Simulation summary

| crystal | theory | remark | result |
|---|---|---|---|
| crystalline W gate electrode on a-Al2O3, interfacial oxygen 4.5 nm⁻² | r2SCAN | a learned potential made the glass; this method failed its lab check | effective work function 4.483 eV |
| crystalline AuTa gate electrode on a-HfO2, interfacial oxygen 2 nm⁻² | r2SCAN | a learned potential made the glass; this method failed its lab check | effective work function 4.277 eV |
| Pb on amorphous HfO2 | r2SCAN | a learned potential made the glass; this method failed a lab check: effective work function on HfO₂ | effective work function 4.118 eV |
| Pt3W gate electrode on a-SiO2 | r2SCAN | a learned potential made the glass | effective work function 4.846 eV; work function Φ of the detached electrode 5.058 eV; unrelaxed Wad 0.515 J/m2 |
| crystalline Be on amorphous ZrO2 with 4.5 O/nm² between them | r2SCAN | a learned potential made the glass; this method failed its lab check | effective work function 3.666 eV |
| CrCu gate electrode on a-ZrO2 | r2SCAN | a learned potential made the glass; this method failed a lab check: effective work function on HfO₂ | effective work function 4.05 eV |
| crystalline WAlC2 on amorphous ZrO2 | r2SCAN | a learned potential made the glass; this method failed its lab check | effective work function 4.304 eV |
| CdCu gate electrode on a-HfO2 | r2SCAN | a learned potential made the glass; this method failed a lab check: effective work function on HfO₂ | effective work function 3.870 eV |